TiNbMoAl (No. 99) by r2SCAN meta-GGA → cell volume (4 atoms) 65.62 Å³
CoPt5Sb (No. 123) by r2SCAN meta-GGA → unit cell volume (7 atoms) 116.1 Å³